| Compound | Space group | Method | Volume of the conventional unit cell (Z = 2) [Å³] |
|---|---|---|---|
| K₂ZnCl₄ (potassium tetrachlorozincate) | #4 | DFT-PBE | 434.7 |